DFT results

| Crystal | Symmetry | System | Theory | Remark | Result |
|---|---|---|---|---|---|
| palladium gold tantalum nitride PdAu₉Ta₁₂N₁₀ | #25 | (010)-oriented surface | RPBE | on the PdAu side of (010), next to Pd | RPBE activation energy for H₂O dissociation from the gas phase 1.39 eV; RPBE transition-state energy for H₂O dissociation 1.39 eV |
| thallium bismuth chromium sulfide Tl₃Bi₂CrS₆ | #12 | - | r2SCAN+rVV10 | - | enthalpy of formation -0.59 eV atom⁻¹ |
| LaBN | Cmcm | - | r2SCAN meta-GGA | - | Drude plasma energy ħΩ_p 4.31 eV; square root of the mean-square Fermi velocity 6.10 ×10⁵ m/s; product of electrical resistivity ρ and carrier mean free path λ 16.8 ×10⁻¹⁶ Ω m²; ω_p,min 2.54 eV; maximum Drude plasma frequency 5.66 eV; figure of merit ρλ along the optimal transport axis 9.99 ×10⁻¹⁶ Ω m² |
| BaZrGe₂O₇ | #5 | for T = 600 K | r2SCAN meta-GGA | - | upper cut-off frequency enclosing 50% of the integrated spectral thermal conductivity κ(ω) 68 1/cm; upper cut-off frequency enclosing 90% of the integrated spectral thermal conductivity κ(ω) 266 1/cm |
| Ge₄C | #160 | - | HSE12 | doubtful | calculated E_g (direct) 0.239 eV |
| Cr₃Ge contact on In₂AsP(001) | - | - | r2SCAN meta-GGA | - | interfacial energy 1.48 J/m² |
| strontium lanthanum yttrium selenide SrLa₂YSe₄ | #10 | - | r2SCAN+rVV10 | - | calculated bandgap 0.00 eV |
| gallium aluminum chromium sulfide GaAl₂CrS₆ | #15 | - | r2SCAN meta-GGA | - | formation energy relative to the convex hull 82 meV per atom; E_coh 4.14 eV atom⁻¹; volumetric mass density 3.21 g/cm3 |
| Fr₂PbPoSe | #11 | - | r2SCAN+rVV10 | - | average Bader charge of Fr 0.76 e; average Bader charge of Pb 0.52 e; average Bader charge of Po -0.91 e; average Bader charge of Se -1.13 e |
| lithium tantalum oxide Li₅TaO₅ | #12 | Ir on the Ta site (Ir_Ta) | the study of a defect (r2SCAN, along one configuration coordinate) | - | defect luminescence FWHM at 300 K 0.69 eV; defect electron-phonon coupling strength (Huang-Rhys S) 11.4 |
| Zr2PtSi2 | C2/m | - | r2SCAN meta-GGA | - | average interband ε₂ between 800 and 2500 nm 31 |
| intermetallic NiPd₅ | #123 | - | r2SCAN + spin-orbit coupling | - | local orbital moment on Ni for spin quantisation along the c axis 0.071 μB; orbital magnetic moment of nickel with spins along the a axis 0.068 μB |
| copper gold aluminum telluride CuAuAl₂Te₄ | #82 | - | r2SCAN+rVV10 | - | C16 0.2 GPa |
| intermetallic Ba₂MgPd₄In₃ | #21 | Rb on the Ba site (Rb_Ba), 1/6 substitution | r2SCAN meta-GGA | - | substitution energy 1.62 eV |
| PrBr₃(10-10) [P6₃/m] covered by BaMg₂As₂(0001) [P-3m1] | - | - | r2SCAN+rVV10 | - | interface separation energy 0.299 J/m²; closest atomic contact across the interface 2.80 Å; interface dipole -0.362 eV |
| yttrium tungsten nitride YWN₃ | #15 | N antisite on the W site (N_W), under the most favorable growth conditions for the defect | r2SCAN with HSE06 band edges | - | formation energy E_f of the defect with charge +2 for a Fermi level at the top of the valence band 4.98 eV; formation energy E_f of the defect with charge 0 for a Fermi level at the top of the valence band 7.02 eV; formation energy E_f of the defect with charge -1 for a Fermi level at the top of the valence band 8.25 eV |